Calculated properties

| Formula | Space group | Functional | Result |
|---|---|---|---|
| HgAsF6Cl | C2 | r²SCAN shifted to the HSE06 gap | long-wavelength limit of the optical refractive index n_∞ 1.65; electronic dielectric constant 2.71; n(589 nm) 1.68; Δn (long-wavelength limit) 0.296; optical birefringence at 589 nm 0.352; Abbe no. 23 |
| PaLa2K2Se6 | C2/m | r²SCAN+rVV10 shifted to the HSE06 gap | long-wavelength limit of the optical refractive index n_∞ 2.17; electronic dielectric constant 4.70; n(589 nm) 2.34; Δn (long-wavelength limit) 0.182; optical birefringence at 589 nm 0.314; direct optical absorption onset E_onset at 1 μm⁻¹ 2.19 eV |
| Mn15O20Br6 | Fm-3m | r²SCAN+U shifted to the HSE06 gap | long-wavelength limit of the optical refractive index n_∞ 2.43; electronic dielectric constant 5.91; n(589 nm) 2.68; direct optical absorption onset E_onset at 1 μm⁻¹ 1.66 eV; theoretical absorption onset relative to the band gap 0.26 eV; direct optical absorption onset E_onset at 10 μm⁻¹ 2.03 eV |
| La2LiCsO4 | Cmcm | r²SCAN shifted to the HSE06 gap | long-wavelength limit of the optical refractive index n_∞ 1.91; electronic dielectric constant 3.66; n(589 nm) 1.95; Δn (long-wavelength limit) 0.019; optical birefringence at 589 nm 0.021; Abbe no. 36 |
| Bi2OSe2 | P4/nmm | r²SCAN shifted to the HSE06 gap with spin–orbit coupling | long-wavelength limit of the optical refractive index n_∞ 4.83; electronic dielectric constant 23.3; n(589 nm) 3.47; Δn (long-wavelength limit) 1.978; optical birefringence at 589 nm 0.017; direct optical absorption onset E_onset at 1 μm⁻¹ 0.51 eV |
| SrBa2BN3 | P4/mmm | r²SCAN shifted to the HSE06 gap | long-wavelength limit of the optical refractive index n_∞ 2.26; electronic dielectric constant 5.12; n(589 nm) 2.47; Δn (long-wavelength limit) 0.517; optical birefringence at 589 nm 0.609; direct optical absorption onset E_onset at 1 μm⁻¹ 1.95 eV |
| Ga9K2Cs | I-4m2 | r²SCAN shifted to the HSE06 gap | long-wavelength limit of the optical refractive index n_∞ 5.10; electronic dielectric constant 26.0; n(589 nm) 5.13; Δn (long-wavelength limit) 0.408; optical birefringence at 589 nm 2.196; direct optical absorption onset E_onset at 1 μm⁻¹ 0.61 eV |
| rhombohedral BiAgSe2 | R-3m | r²SCAN shifted to the HSE06 gap with spin–orbit coupling | long-wavelength limit of the optical refractive index n_∞ 4.71; electronic dielectric constant 22.2; n(589 nm) 5.99; Δn (long-wavelength limit) 0.284; optical birefringence at 589 nm 0.402; direct optical absorption onset E_onset at 1 μm⁻¹ 1.00 eV |
| MgYKCl6 | P-31c | r²SCAN+rVV10 shifted to the HSE06 gap | long-wavelength limit of the optical refractive index n_∞ 1.65; electronic dielectric constant 2.72; n(589 nm) 1.67; Δn (long-wavelength limit) 0.018; optical birefringence at 589 nm 0.019; Abbe no. 45 |
| C15H17N3OS | P-1 | r²SCAN+rVV10 shifted to the HSE06 gap | long-wavelength limit of the optical refractive index n_∞ 1.82; electronic dielectric constant 3.29; n(589 nm) 1.88; Δn (long-wavelength limit) 0.502; optical birefringence at 589 nm 0.610; Abbe no. 14 |
| ThI2Cl2 | C2/m | r²SCAN+rVV10 shifted to the HSE06 gap | long-wavelength limit of the optical refractive index n_∞ 2.01; electronic dielectric constant 4.04; n(589 nm) 2.09; Δn (long-wavelength limit) 0.214; optical birefringence at 589 nm 0.263; Abbe no. 18 |
| VLiNaBr6 | C2 | r²SCAN+U+rVV10 shifted to the HSE06 gap | long-wavelength limit of the optical refractive index n_∞ 2.25; electronic dielectric constant 5.05; n(589 nm) 2.40; Δn (long-wavelength limit) 0.077; optical birefringence at 589 nm 0.170; direct optical absorption onset E_onset at 1 μm⁻¹ 1.63 eV |
| PdCrF6 | P-1 | r²SCAN+U shifted to the HSE06 gap | long-wavelength limit of the optical refractive index n_∞ 1.97; electronic dielectric constant 3.89; n(589 nm) 2.25; Δn (long-wavelength limit) 0.150; optical birefringence at 589 nm 0.402; direct optical absorption onset E_onset at 1 μm⁻¹ 2.34 eV |
| MnSb2Te4 | C2/m | r²SCAN+rVV10 shifted to the HSE06 gap | long-wavelength limit of the optical refractive index n_∞ 4.45; electronic dielectric constant 19.8; n(589 nm) 5.31; Δn (long-wavelength limit) 0.520; optical birefringence at 589 nm 1.121; direct optical absorption onset E_onset at 1 μm⁻¹ 1.22 eV |
| Ba2CaP2O8 | C2/m | r²SCAN shifted to the HSE06 gap | long-wavelength limit of the optical refractive index n_∞ 1.61; electronic dielectric constant 2.59; n(589 nm) 1.62; Δn (long-wavelength limit) 0.013; optical birefringence at 589 nm 0.013; Abbe no. 65 |
| Ag2CeTl2S4 | C2/m | r²SCAN+rVV10 shifted to the HSE06 gap | long-wavelength limit of the optical refractive index n_∞ 2.82; electronic dielectric constant 7.97; n(589 nm) 3.34; Δn (long-wavelength limit) 0.142; optical birefringence at 589 nm 0.350; direct optical absorption onset E_onset at 1 μm⁻¹ 1.92 eV |
| C18H17BrOTi | P-1 | r²SCAN+rVV10 shifted to the HSE06 gap | long-wavelength limit of the optical refractive index n_∞ 1.87; electronic dielectric constant 3.51; n(589 nm) 1.94; Δn (long-wavelength limit) 0.203; optical birefringence at 589 nm 0.229; Abbe no. 19 |
| C15H8Cl5NO | P-1 | r²SCAN+rVV10 shifted to the HSE06 gap | long-wavelength limit of the optical refractive index n_∞ 1.82; electronic dielectric constant 3.33; n(589 nm) 1.88; Δn (long-wavelength limit) 0.253; optical birefringence at 589 nm 0.288; Abbe no. 21 |
| SmNdNa2S4 | P2/m | r²SCAN shifted to the HSE06 gap | long-wavelength limit of the optical refractive index n_∞ 2.24; electronic dielectric constant 5.02; n(589 nm) 2.36; Δn (long-wavelength limit) 0.124; optical birefringence at 589 nm 0.153; Abbe no. 13 |
| MgSrK2Cl6 | P21/c | r²SCAN+rVV10 shifted to the HSE06 gap | long-wavelength limit of the optical refractive index n_∞ 1.64; electronic dielectric constant 2.68; n(589 nm) 1.66; Δn (long-wavelength limit) 0.002; optical birefringence at 589 nm 0.002; Abbe no. 49 |
| TiCaS3 | Pnma | r²SCAN shifted to the HSE06 gap | long-wavelength limit of the optical refractive index n_∞ 3.55; electronic dielectric constant 12.6; n(589 nm) 4.18; Δn (long-wavelength limit) 0.135; optical birefringence at 589 nm 0.338; direct optical absorption onset E_onset at 1 μm⁻¹ 1.11 eV |
| Ag2SiTe2Se | Cmc21 | r²SCAN+rVV10 shifted to the HSE06 gap | long-wavelength limit of the optical refractive index n_∞ 3.03; electronic dielectric constant 9.15; n(589 nm) 3.31; Δn (long-wavelength limit) 0.197; optical birefringence at 589 nm 0.484; direct optical absorption onset E_onset at 1 μm⁻¹ 1.49 eV |
| La3InTe6 | Cmc21 | r²SCAN+rVV10 shifted to the HSE06 gap | long-wavelength limit of the optical refractive index n_∞ 2.90; electronic dielectric constant 8.41; n(589 nm) 3.52; Δn (long-wavelength limit) 0.101; optical birefringence at 589 nm 0.245; direct optical absorption onset E_onset at 1 μm⁻¹ 1.80 eV |
| BiMnO3 | C2/c | r²SCAN+U shifted to the HSE06 gap | long-wavelength limit of the optical refractive index n_∞ 2.67; electronic dielectric constant 7.14; n(589 nm) 2.98; Δn (long-wavelength limit) 0.099; optical birefringence at 589 nm 0.288; direct optical absorption onset E_onset at 1 μm⁻¹ 1.71 eV |